Calculated properties

With r²SCAN+rVV10, we obtain for trigonal Hf2 S1 Se3 (No. 164) a 1D u_rms(Hf) at 0 K of 0.035 Å, a 1D u_rms(Se) at 0 K of 0.040 Å and a 1D u_rms(S) at 0 K of 0.049 Å.
With r2SCAN meta-GGA, we obtain for tetragonal K1 Si1 (No. 142) a 1D u_rms(K) at 0 K of 0.070 Å and a 1D u_rms(Si) at 0 K of 0.064 Å.
With r²SCAN+rVV10, we obtain for monoclinic Ba1 S6 Sn3 (No. 11) a 1D u_rms(Ba) at 0 K of 0.040 Å, a 1D u_rms(Sn) at 0 K of 0.042 Å and a 1D u_rms(S) at 0 K of 0.054 Å.
Calculations on tetragonal Br5 Eu2 Rb1 (No. 140) with r²SCAN+rVV10 yield a 1D u_rms(Rb) at 0 K of 0.057 Å, a 1D u_rms(Eu) at 0 K of 0.041 Å and a 1D u_rms(Br) at 0 K of 0.051 Å.
With r2SCAN meta-GGA, we obtain for half-Heusler ZrNiGe a 1D u_rms(Zr) at 0 K of 0.033 Å, a 1D u_rms(Ni) at 0 K of 0.039 Å and a 1D u_rms(Ge) at 0 K of 0.037 Å.
With r2SCAN meta-GGA, we obtain for PtSnS (Pca21) a 1D u_rms(Pt) at 0 K of 0.028 Å, a 1D u_rms(Sn) at 0 K of 0.033 Å and a 1D u_rms(S) at 0 K of 0.045 Å.
Calculations on cubic Cs2 O6 Pu1 Sr1 (No. 225) with r2SCAN meta-GGA yield a 1D u_rms(Cs) at 0 K of 0.042 Å, a 1D u_rms(Sr) at 0 K of 0.041 Å, a 1D u_rms(Pu) at 0 K of 0.027 Å and a 1D u_rms(O) at 0 K of 0.067 Å.
Calculations on cubic Ba2 Ce1 O6 Pt1 (No. 225) with r2SCAN meta-GGA yield a 1D u_rms(Ba) at 0 K of 0.038 Å, a 1D u_rms(Ce) at 0 K of 0.029 Å, a 1D u_rms(Pt) at 0 K of 0.025 Å and a 1D u_rms(O) at 0 K of 0.062 Å.